tetragonal MoCrW (No. 115) by PBEsol -> conventional cell volume 175.3 Å³, number of atoms in the cell 12
tetragonal RuCoSi2 (No. 123) by SevenNet-l3i5 (machine-learned potential) -> volume of the conventional unit cell 48.35 Å³, number of atoms in the cell 4
tetragonal CrFeAs (No. 129) by PBEsol (remark: doubtful) -> volume of the conventional unit cell (Z = 2) 74.53 Å³
Cr3Si-type Mo3Pt by r2SCAN -> volume of the unit cell (8 atoms) 124.2 Å³